First-principles data

At the HSE06 + spin-orbit coupling level, the junction between GaN and Al0.625In0.375N, coherently strained to (10−10)-oriented ZnO shows a calculated energy gap of GaN of 3.05 eV and a calculated energy gap of Al0.625In0.375N of 2.91 eV. At the r²SCAN level, Ca2Co2BSi (space group No. 71) (-1% equibiaxial strain in (100)) shows a lowest Γ-point phonon frequency excluding acoustic modes (imaginary reported as negative) of 98.16 cm⁻¹. According to r2SCAN+rVV10, amorphous In0.79Sn0.13Ga0.08O1.56 (remark: a learned potential made the glass) has a high-frequency dielectric constant of 4.46 and a static dielectric constant κ of 16.3. According to r²SCAN, MnFe14Ir (space group Cmmm) has a shortest Fe–Fe distance of 2.45 angstrom, a shortest Fe–Ir bond length of 2.52 angstrom and a shortest Mn–Fe bond length of 2.52 angstrom. At the SevenNet-l3i5 (machine-learned potential) level, Zr4Ta2SiC4 (space group No. 12) (pressure: 2 GPa) shows an average volume per atom of 14.6 Å³/atom. According to r2SCAN+U+rVV10 shifted to the HSE06 gap, MnSn2O2Br2 (space group No. 12) has a long-wavelength index of refraction of 2.27, an optical dielectric constant of 5.16, a real part of the complex refractive index at 589 nm of 2.40, a static electronic birefringence of 0.224, a birefringence value (Δn) at λ = 589 nm of 0.311 and a Vd of 12. At the r²SCAN level, V2MoFe (space group P4/mmm) shows a modulus of the molybdenum nuclear quadrupole coupling e²Qq/h of 2.41 MHz, a highest nuclear quadrupole resonance frequency of molybdenum of 0.723 MHz, an iron electric field gradient (Vzz) of -2.81 ×10²¹ V/m² and a η of the EFG at Fe of 0.00. According to r2SCAN+U+rVV10, Co(NH3)2Cl2 (space group C2/m) has a Néel temperature of 12 K, a TMF of 17 K, a paramagnetic Curie temperature θp of -1.9 K, a magnon bandwidth W of 5.0 meV and a maximum spin-wave velocity of 0.99 km/s. At the HSE06 + spin-orbit coupling level, ThSiSe (space group I4/mmm) shows a relaxation-time-normalized electrical conductivity of the undoped crystal parallel to the a axis at 600 K of 280 ×10¹⁸ per Ω m s and a relaxation-time-normalized electrical conductivity of the undoped crystal parallel to the a axis at 900 K of 330 ×10¹⁸ per Ω m s. At the r2SCAN+rVV10 level, the (100) facet of SrP2O6 (space group No. 4) shows a surface IP of 7.57 eV. According to r²SCAN, La2Ir4AlSn3 (space group No. 115) has a shortest Ir–Al bond length of 2.61 angstrom, a shortest Ir–Sn bond length of 2.61 angstrom and a shortest La–Ir bond length of 3.38 angstrom. According to r²SCAN, the XPS La 3d signal of La2SiO5 (space group No. 15) (reference: fcc lanthanum, in space group 225) has an initial-state BE shift of -3.66 eV. At the r2SCAN+rVV10 level, Ba2LaTe3 (space group No. 164) shows a barium 5d density of states at the Fermi energy per eV per barium atom of 0.30, a lanthanum 5d density of states at the Fermi energy per eV per lanthanum atom of 1.07, a lanthanum 4f density of states at the Fermi energy per eV per lanthanum atom of 0.18, a tellurium 5s density of states at the Fermi energy per eV per tellurium atom of 0.001 and a tellurium 5p density of states at the Fermi energy per eV per tellurium atom of 0.043. At the GGA-PBEsol level, Ca2FeO3 (space group No. 71) shows a K0 of 115 GPa. At the r²SCAN level, a molybdenum-on-zirconium substitution (MoZr) in amorphous Zr–O (33.3 at.% Zr and 66.7 at.% O) (⟨…⟩ over sites) (remark: the same calculation in HSE06 failed its lab check; a learned potential made the glass) shows a trap level Et − Ev (+2/+1) of 1.78 eV, a trap level Et − Ev (+1/0) of 2.31 eV and a trap level Et − Ev (0/−1) of 2.98 eV. At the r²SCAN level, TaW2Mo (space group No. 71) shows a density of states at the Fermi energy of 0.38 per eV per atom. At the SevenNet-0 (machine-learned potential) level, GaAlPAs (space group Pmm2) shows an average volume per atom of 22.1 Å³/atom. At the r²SCAN level, Ti2CrIr (space group P4/mmm) shows a magnetic moment per atom of 0.22 μB/atom. According to r²SCAN, CuPdO3 (space group No. 2) has a ΔE_hull of 28 meV/atom, a cohesive energy of 3.87 eV/atom and a calculated density of 6.90 g/cc. At the r²SCAN level, LaCoN3 (space group No. 12) shows an elastic stiffness C46 of -3.1 GPa. At the MACE-MPA-0 (machine-learned potential) level, MgCo2B2 (space group No. 139) shows an average volume per atom of 9.7 Å³/atom. At the r²SCAN level, Cr2RuC (space group R3m) shows a ħω_p (intraband, unscreened) of 3.37 eV, a lowest unscreened intraband plasma energy over electric-field directions of 2.48 eV, a lowest plasmon energy of 11.81 eV, a localized surface plasmon resonance quality factor −ε1/ε2 at 633 nm of 0.12, a solar absorptance at zero transmittance of 32 % and a luminous transmittance T_lum for a 10 nm thin film of 9 %. According to r2SCAN with HSE06 band edges, interstitial H in Sr2MgGe2O7 (space group P-421m) (remark: further charges may be stable) has a trap level Et − Ev (+1/−1) of 4.01 eV and a trap depth Ec − Et (+1/−1) of 1.48 eV. According to r²SCAN, La2Mn2Si2C (space group No. 12) has an elastic stiffness C11 of 180 GPa, an elastic stiffness C12 of 28.0 GPa, an elastic stiffness C13 of 27.2 GPa, an elastic stiffness C22 of 166 GPa, an elastic stiffness C23 of 61.2 GPa and an elastic stiffness C33 of 136 GPa.